{"formula": "InN2H5F2", "sg": "No. 14", "case": "electrons as charge carriers", "xc": "r2SCAN+SOC", "thermoelectric power at 900 K and a carrier density of 1e+18 cm⁻³ [μV K⁻¹]": -533, "thermoelectric power at 900 K and a carrier density of 1e+19 cm⁻³ [μV K⁻¹]": -336, "thermoelectric power at 900 K and a carrier density of 1e+20 cm⁻³ [μV K⁻¹]": -155}
{"formula": "ThCuKS3", "sg": "No. 63", "xc": "DFT (r2SCAN)", "Frohlich constant for electrons": 2.40, "conduction-band polaron binding energy [meV]": 76, "polaronic electron mass [m_e]": 1.7, "hole Fröhlich coupling constant": 3.14, "polaron binding energy for holes [meV]": 98}
{"formula": "SnS", "sg": "No. 19", "xc": "r2SCAN+rVV10", "mean Bader basin volume V_Bader of Sn [Å^3]": 24.1, "mean Bader basin volume V_Bader of S [Å^3]": 26.6}
{"formula": "ZnCo2Fe", "sg": "No. 225", "xc": "DFT (r2SCAN)", "magnetic moment per atom [μB per atom]": 1.38}
{"formula": "DyLiSe2", "sg": "No. 166", "xc": "DFT (r2SCAN)", "Li-projected ⟨ωph⟩ [1/cm]": 179, "Dy-projected ⟨ωph⟩ [1/cm]": 103, "Se-projected ⟨ωph⟩ [1/cm]": 136}
{"formula": "Ge_Ga at the Pd(001)/GaN(0001) interface", "case": "1.42×10¹⁴ per cm²", "xc": "DFT (r2SCAN)", "remark": "a lone dopant may differ; an idealized interface; this method failed its lab check on Si and Ge", "E(Ga site, bulk GaN) − E(main interface site) [eV]": 1.60, "E(Ga site, 5th atomic layer of GaN) − E(main interface site) [eV]": 0.80, "energy on the Ga site in the third GaN atomic layer relative to the main interface site [eV]": 0.32, "energy on the Ga site in the first atomic layer of GaN relative to the main interface site [eV]": 0.00}
{"formula": "CuKS", "sg": "No. 62", "case": "K_{i} defect", "xc": "r2SCAN+rVV10 with HSE06 band edges", "(+1/0) donor level above the valence band [eV]": 2.73, "(+1/0) donor level below the conduction band [eV]": 0.21}
{"formula": "IrFe2Cr", "sg": "No. 119", "xc": "DFT (r2SCAN)", "unscreened plasma energy of the conduction electrons [eV]": 4.12, "minimum Drude plasma frequency over polarization directions [eV]": 3.81, "lowest bulk plasmon energy [eV]": 19.40, "percentage of solar radiation absorbed by an opaque slab [%]": 39, "luminous transmittance T_lum for a 10 nm thin film [%]": 12, "width of the hyperbolic region [eV]": 0.00}
{"formula": "ErAsSe", "sg": "Pnma", "case": "at 300 K", "xc": "DFT (r2SCAN)", "remark": "metallic, and in good metals electrons carry most of the heat; the lattice part leaves out scattering by electrons, so may be too high", "κ_lat [W/(m K)]": 5.6, "lattice thermal conductivity without isotope scattering [W/(m K)]": 5.8, "phonon thermal conductivity κph in grains of size 100 nm [W/(m K)]": 4.4, "phonon thermal diffusivity Dph [mm²/s]": 3.1, "constant-volume volumetric heat capacity ρc_v [MJ/(m³ K)]": 1.83, "heat-capacity-weighted anharmonic phonon linewidth as a percentage of frequency": 0.78}
{"formula": "Pd17Ca2", "sg": "No. 166", "xc": "DFT (r2SCAN)", "unscreened plasma energy of the conduction electrons [eV]": 2.85, "minimum Drude plasma frequency over polarization directions [eV]": 2.75, "lowest bulk plasmon energy [eV]": 7.68, "plasmonic figure of merit −ε′/ε″ at 633 nm": 0.54, "percentage of solar radiation absorbed by an opaque slab [%]": 33, "luminous transmittance T_lum for a 10 nm thin film [%]": 26}
{"formula": "C8H6O4S2W", "sg": "No. 2", "xc": "optB86b-vdW", "directional harmonic mean hole mass ⟨1/mh*⟩⁻¹ [m_e]": 3.821}
{"formula": "V2ZnTe2O10", "sg": "No. 2", "case": "at 600 K", "xc": "DFT (r2SCAN)", "median mean free path Λ of thermal energy carriers [nm]": 4.3, "median speed of heat-carrying phonons [km s⁻¹]": 2.7, "τ_median of heat-conducting phonons [ps]": 1.7}
{"formula": "TiO2", "sg": "Pmmn", "xc": "DFT (r2SCAN)", "lowest zone-centre optic mode frequency (negative when imaginary) [1/cm]": 97.30}
{"formula": "Ga2Pd3Mg3", "sg": "No. 63", "xc": "DFT (r2SCAN)", "imaginary part of the dielectric constant due to interband transitions at 0.5 eV": 116, "imaginary part of the dielectric constant due to interband transitions at 0.75 eV": 68, "imaginary part of the dielectric constant due to interband transitions at 1 eV": 47, "imaginary part of the dielectric constant due to interband transitions at 1.25 eV": 26, "imaginary part of the dielectric constant due to interband transitions at 1.5 eV": 18, "imaginary part of the dielectric constant due to interband transitions at 2 eV": 9.2}
{"formula": "IrPdZn6", "sg": "Pmm2", "xc": "DFT (r2SCAN)", "5d orbital population per Ir atom (occupied states)": 8.6, "centroid of the occupied Ir 5d PDOS (EF = 0) [eV]": -2.72, "4d orbital population per Pd atom (occupied states)": 9.6, "centroid of the occupied Pd 4d PDOS (EF = 0) [eV]": -3.57, "3d orbital population per Zn atom (occupied states)": 10, "centroid of the occupied Zn 3d PDOS (EF = 0) [eV]": -7.69}
{"formula": "PtCoSc2C", "sg": "No. 123", "xc": "DFT (r2SCAN)", "rigidity modulus [GPa]": 74.0, "Young's modulus [GPa]": 190, "Poisson ratio": 0.29, "calculated density [g/cc]": 7.97, "inverse volume compressibility [GPa]": 147, "universal anisotropic index": 0.51}